Simulation summary

Formula & Symmetry & Case & Theory & Remark & Result \\
\hline
NdBi2O4I & P4/mmm & Bi on Nd's site & r2SCAN with HSE06 band edges & further charges may be stable & number of unpaired spins in the +2 charge state (4f electrons not counted) 0.00; number of unpaired spins in the +1 charge state (4f electrons not counted) 1; number of unpaired spins in the 0 charge state (4f electrons not counted) 0.00 \\
Tb$_2$SiCl$_2$ & No. 164 & native terbium interstitial & r2SCAN+rVV10 with HSE06 band edges & further charges may be stable & number of unpaired spins in the +3 charge state (4f electrons not counted) 0.00; number of unpaired spins in the +2 charge state (4f electrons not counted) 1 \\